First-principles data

| Crystal | Space group | Functional | Result |
|---|---|---|---|
| BaCaOsO$_6$ | P3, #143 | r²SCAN | largest normal-mode wavenumber at the simulation cell's Brillouin-zone center 807.8 1/cm; ΔH$_{mix}$ relative to Ca$_2$OsO$_6$ (P$\bar{3}$) and Ba$_2$OsO$_6$ (P$\bar{3}$) 43.18 meV per atom |
| BaSrZn2Si2 | P-3m1 | r²SCAN | L* (CIELAB colour) 71; CIELAB a* (+ red, − green) 0.00; b* 10; chroma C* 10 |